Calculated properties

According to r²SCAN, Mg2Au6Al in P42/mnm has an ε″ (interband, 3 eV) of 5.9 and an ε″ (interband, 5 eV) of 4.6.
At the r²SCAN level, SrPd3O6 in Cmmm, No. 65 shows an ε″ (interband, 0.5 eV) of 0.84, an ε″ (interband, 0.75 eV) of 2.0, an ε″ (interband, 1 eV) of 5.6, an ε″ (interband, 1.25 eV) of 11, an ε″ (interband, 1.5 eV) of 11 and an ε″ (interband, 2 eV) of 11.
At the r²SCAN level, Ca6Pt2Au in Immm shows an ε″ (interband, 3 eV) of 2.8 and an ε″ (interband, 5 eV) of 4.1.
At the r²SCAN+rVV10 level, RbNa2Te2 in P21/m shows an ε″ (interband, 3 eV) of 2.7 and an ε″ (interband, 5 eV) of 6.7.
According to r²SCAN, Cu4AuSb in F-43m, No. 216 has an ε″ (interband, 0.5 eV) of 98, an ε″ (interband, 0.75 eV) of 78, an ε″ (interband, 1 eV) of 65, an ε″ (interband, 1.25 eV) of 63, an ε″ (interband, 1.5 eV) of 28 and an ε″ (interband, 2 eV) of 16.
According to r²SCAN, YPdZn in Pnma, No. 62 has an ε″ (interband, 3 eV) of 8.8 and an ε″ (interband, 5 eV) of 5.5.
At the r²SCAN level, Mg2CuSn in P21/m shows an ε″ (interband, 0.5 eV) of 67, an ε″ (interband, 0.75 eV) of 45, an ε″ (interband, 1 eV) of 31, an ε″ (interband, 1.25 eV) of 27, an ε″ (interband, 1.5 eV) of 24 and an ε″ (interband, 2 eV) of 26.
At the r²SCAN level, BaTiPt in P4/nmm, No. 129 shows an ε″ (interband, 0.5 eV) of 20, an ε″ (interband, 0.75 eV) of 17, an ε″ (interband, 1 eV) of 15, an ε″ (interband, 1.25 eV) of 21, an ε″ (interband, 1.5 eV) of 18 and an ε″ (interband, 2 eV) of 13.